r2SCAN+U gives BaNi(SeO3)2 (No. 15) a mean Ba Bader volume of 25.0 Å3, a mean Ni Bader volume of 10.3 Å3, a mean Se Bader volume of 14.7 Å3 and a mean O Bader volume of 15.9 Å3.
r2SCAN+rVV10 gives Sr8P5Se (No. 82) a mean Sr Bader volume of 19.9 Å3, a mean P Bader volume of 39.3 Å3 and a mean Se Bader volume of 38.5 Å3.
r2SCAN+rVV10 gives La5Bi4Sb (I4/m) a mean La Bader volume of 25.1 Å3, a mean Bi Bader volume of 47.2 Å3 and a mean Sb Bader volume of 46.2 Å3.
r²SCAN predicts that SrAg2SnS4 (I222) has a mean Ag Bader volume of 21.3 Å3, a mean Sr Bader volume of 20.2 Å3, a mean Sn Bader volume of 17.1 Å3 and a mean S Bader volume of 28.1 Å3.
r2SCAN+rVV10 gives RbAg2Br6 (No. 12) a mean Rb Bader volume of 27.8 Å3, a mean Ag Bader volume of 21.6 Å3 and a mean Br Bader volume of 36.6 Å3.
r²SCAN gives La4Cu3O4S4 (No. 121) a mean La Bader volume of 19.1 Å3, a mean Cu Bader volume of 12.7 Å3, a mean O Bader volume of 12.9 Å3 and a mean S Bader volume of 25.1 Å3.
r²SCAN predicts that Eu8In3 (No. 2) has a mean Eu Bader volume of 28.3 Å3 and a mean In Bader volume of 53.4 Å3.
r²SCAN gives Y4RhInGe4 (C2/m) a mean Y Bader volume of 16.4 Å3, a mean Rh Bader volume of 21.5 Å3, a mean In Bader volume of 27.9 Å3 and a mean Ge Bader volume of 25.0 Å3.
r²SCAN predicts that ScZn2Ga (No. 63) has a mean Sc Bader volume of 12.4 Å3, a mean Zn Bader volume of 17.8 Å3 and a mean Ga Bader volume of 19.8 Å3.
r2SCAN+rVV10 gives HgFeCl14 (No. 5) a mean Hg Bader volume of 24.1 Å3, a mean Fe Bader volume of 11.0 Å3 and a mean Cl Bader volume of 29.5 Å3.
r²SCAN gives Ti4FeRh5 (No. 123) a mean Ti Bader volume of 9.4 Å3, a mean Fe Bader volume of 11.1 Å3 and a mean Rh Bader volume of 19.2 Å3.
r²SCAN gives SrAl3CmO7 (No. 35) a mean Sr Bader volume of 16.9 Å3, a mean Al Bader volume of 3.5 Å3, a Bader basin volume averaged over Cm sites of 17.7 Å3 and a mean O Bader volume of 16.3 Å3.
r2SCAN+rVV10 predicts that BiSbAs (No. 8) has a mean Bi Bader volume of 29.2 Å3, a mean Sb Bader volume of 29.7 Å3 and a mean As Bader volume of 28.2 Å3.
r2SCAN+rVV10 predicts that K2Ti2Se5 (C2/c) has a mean K Bader volume of 20.9 Å3, a mean Ti Bader volume of 10.6 Å3 and a mean Se Bader volume of 35.7 Å3.
r²SCAN predicts that Sr2Ag2Al (C2/m) has a mean Sr Bader volume of 22.6 Å3, a mean Ag Bader volume of 36.8 Å3 and a mean Al Bader volume of 21.2 Å3.
r²SCAN predicts that V3Fe (No. 123) has a mean V Bader volume of 12.0 Å3 and a mean Fe Bader volume of 14.8 Å3.